Computed values

Hf4IrPd in P4/mcc by r2SCAN -> unit cell volume (12 atoms) 236.2 Å³, volume per atom 19.68 Å³